DFT results

According to r2SCAN+rVV10 shifted to the HSE06 gap, letovicite (N3H13S2O8) has a real part of the refractive index at 589 nm with the electric field 24° off the a axis of 1.54, an index of refraction at 589 nm for light polarized 14° from the c-axis of 1.56 and a refractive index for 589 nm light polarised parallel to the b-axis of 1.57. Experiment gives it a refractive index of 1.526 (letovicite, single crystal, at 589 nm, single listed index). According to r2SCAN+U, K2CeTa5O15 (P4/mbm) has a Ta–O nearest-neighbor distance of 1.90 Å, a Ce–O nearest-neighbor distance of 2.63 Å and a K–O nearest-neighbor distance of 2.82 Å.